At the SevenNet-l3i5+D3(BJ) (machine-learned potential) level, In<sub>2</sub>TeSe (space group P1) shows a unit cell volume of 115.8 Å³ and a number of formula units Z of 1.
According to rVV10, CoAgAl<sub>2</sub> (space group P4/mmm) has a cell volume V of 57.05 Å³ and a number of atoms in the cell of 4.
According to HSE06, Lu<sub>2</sub>AgNbO<sub>6</sub> (space group Pnnm) has a unit cell volume (Z = 2) of 270.0 Å³.
At the r2SCAN level, V<sub>2</sub>FeRu (space group P4/mmm) shows a cell volume of 51.20 Å³ and a number of formula units Z of 1.